{"compound": "Cd2Zn3Se3Te2", "space_group": "R3m", "method": "DFT (r2SCAN)", "enthalpy of formation [eV per atom]": -0.66}
{"compound": "FrRbSeS3", "space_group": "Cm", "method": "SG4", "enthalpy of formation [eV per atom]": -0.52}
{"compound": "PtAg3Au4", "space_group": "Immm, No. 71", "method": "DFT (r2SCAN)", "enthalpy of formation [eV per atom]": -0.01}
{"compound": "Co10SnB3", "space_group": "Fm-3m, No. 225", "method": "DFT (r2SCAN)", "enthalpy of formation [eV per atom]": -0.04}